DFT results

compound & symmetry & functional & remark & result \\
\hline
tetragonal Y$_{2}$Fe$_{14}$B & No. 136 & MS2 & - & M$_{tot}$ per f.u. 31.66 μB \\
orthorhombic Ba$_{2}$PbMoO$_{6}$ & No. 36 & r²SCAN & - & total spin moment 0.00 μB per formula unit \\
tetragonal aluminium tantalate & No. 109 & r²SCAN & - & total magnetic moment 0.00 μB/formula unit \\
monoclinic disodium disulfate & No. 5 & PBEsol & - & net magnetic moment 0.00 μB/formula unit \\
triclinic Tm$_{7}$Ta$_{8}$AuC$_{16}$ & No. 2 & r²SCAN & 4f moments left out & net magnetic moment 0.00 μB/formula unit \\
tetragonal Zn$_{2}$TeSe & No. 115 & r²SCAN+rVV10 & - & total magnetic moment per formula unit 0.00 μB \\
Mg2Fe3GeSi2N8 & P1 & r²SCAN & - & magnetic moment per formula unit 4.0 μB \\
trigonal Li$_{3}$PrBi$_{2}$ & No. 164 & TASK & other calculations of this phase find no net moment & magnetic moment 2.03 μB per formula unit \\
monoclinic Co$_{3}$Ag$_{2}$Ni & No. 12 & PBEsol & another spin order may be lower & total magnetic moment per formula unit 5.37 μB \\
monoclinic CoRh$_{2}$Pt$_{8}$ & No. 12 & r²SCAN & - & net magnetic moment 6.37 μB per formula unit \\
rhombohedral CaYNi$_{2}$ & No. 160 & r²SCAN+rVV10 & - & net magnetisation 0.58 μB per formula unit \\
Pu2Pd2In & P4/mbm & HSE06 & not the ground state & total magnetic moment 10.58 μB/formula unit \\
orthorhombic dicobalt silicide & - & HSE06 & - & magnetic moment 2.51 μB/formula unit \\
B2 MgRh & - & PBEsol & - & magnetic moment 0.00 μB/formula unit \\
cubic LiPtBi & No. 216 & MS2 & - & magnetic moment 0.00 μB per formula unit \\
Sr2Pt11Au6 & R-3m & r²SCAN & - & total spin moment 0.00 μB/formula unit \\
rhombohedral Na$_{9}$ScMo$_{6}$O$_{24}$ & No. 148 & r²SCAN & - & total spin moment 0.00 μB/formula unit \\
triclinic Li$_{2}$Mn$_{3}$O$_{7}$ & No. 2 & r²SCAN & - & net moment per formula unit 0.00 μB \\
tetragonal Sr$_{2}$CoO$_{3}$F & No. 107 & r²SCAN+rVV10 & - & magnetic moment per formula unit 0.00 μB \\
trigonal WMnS$_{2}$Se$_{2}$ & No. 156 & rev-vdW-DF2 & another spin order may be lower & M$_{tot}$ per f.u. 1.18 μB \\
Sc5Zr2B13 & Pm & r²SCAN & - & total spin moment per formula unit 0.00 μB \\
rhombohedral nickel fluosilicate & No. 148 & r²SCAN+U & the magnetic order is undecided & total spin moment per formula unit 2.0 μB \\
tetragonal SrNbNi$_{4}$O$_{8}$ & No. 83 & r²SCAN & another spin order may be lower & magnetic moment 4.83 μB per formula unit \\
tetragonal ZrMnPd$_{6}$ & No. 123 & r²SCAN & the magnetic order is undecided & magnetic moment 4.58 μB per formula unit \\